{"formula": "H-phase Ti2CS", "xc": "vdW-DF-cx", "unit cell volume (8 atoms) [Å³]": 97.60}
{"formula": "CuSn2", "sg": "Fm-3m", "xc": "HISS", "cell volume V [Å³]": 264.5, "number of atoms in the cell": 12}
{"formula": "ordered PtGe0.25Si0.75", "sg": "Pm", "xc": "PET-MAD-S 1.6 (machine-learned potential)", "unit cell volume [Å³]": 123.8, "number of atoms in the cell": 8, "volume per atom [Å³]": 15.47}
{"formula": "TiAu2", "sg": "I4/mmm", "xc": "PET-OMat-S (machine-learned potential)", "cell volume (Z = 2) [Å³]": 102.8, "volume per atom [Å³]": 17.13}